First-principles data

compound  symmetry  case  functional  remark  result
Ti5WZn2  I4/mmm  -  r2SCAN meta-GGA  -  volume 16 Å³/atom
KPdHCl6  P-1  -  r²SCAN+rVV10  -  energy above hull 50 meV/atom; cohesive energy 2.71 eV/atom; density 2.94 g/cm³
GdTiO3Cl  C2/m  -  r2SCAN meta-GGA  -  bulk over shear modulus 2.31; longitudinal sound speed 5.45 km/s; transverse sound speed 2.85 km/s; mean sound speed 3.19 km/s; Debye temperature 383 K; minimum lattice thermal conductivity 1.0 W/(m K)
Ti2NbAl  Cmcm  -  r2SCAN meta-GGA  -  unscreened plasma energy of free electrons 2.85 eV; least unscreened plasma energy over polarisations 2.53 eV; lowest plasmon 17.43 eV; sunlight absorbed by an opaque piece 41 %; daylight through a 10 nm film 19 %; width of hyperbolic range 0.00 eV
Ca9Mn2N8  Cm  -  r2SCAN meta-GGA  -  volume 17 Å³/atom
Sr2MnPd3Ge4  P-4m2  -  r2SCAN meta-GGA  -  plasma frequency 4.45 eV; rms Fermi velocity 6.10 ×10⁵ m/s; resistivity times mean free path 15.6 ×10⁻¹⁶ Ω m²; lowest plasma frequency 2.61 eV; highest plasma frequency 5.13 eV; resistivity times mean free path along best axis 11.7 ×10⁻¹⁶ Ω m²
Sr2ScPd4Sn3  P-4m2  -  r2SCAN meta-GGA  -  plasma frequency 3.42 eV; rms Fermi velocity 4.81 ×10⁵ m/s; resistivity times mean free path 20.9 ×10⁻¹⁶ Ω m²; lowest plasma frequency 2.07 eV; highest plasma frequency 3.92 eV; resistivity times mean free path along best axis 16.0 ×10⁻¹⁶ Ω m²
RbGaBr6  P1  -  EV93  -  mean electronic relative permittivity 2.906; long-wavelength refractive index (mean over directions) 1.705
Al5C3N  P63/mmc  N(Al) defect, 4f position, fractional coordinates 1/3, 2/3, 0.05  r²SCAN with HSE06 band edges  further charges may be stable  unpaired electrons (charge 0) 0.00; unpaired electrons (charge -3) 1; unpaired electrons (charge -4) 0.00
ZnAc2O4  I4/mmm  -  r2SCAN meta-GGA  -  mean electron effective mass 0.49 m_e
Lu3ScC2Cl4  Pm  -  rVV10  doubtful: it relaxed to a cell whose proportions differ from the given one's by over 8%  bulk modulus 47 GPa
Na3Ag2Sn4  C2/m  -  r2SCAN meta-GGA  -  reflectance (450 nm) 60 %; reflectance (550 nm) 57 %; reflectance (633 nm) 51 %; reflectance (650 nm) 51 %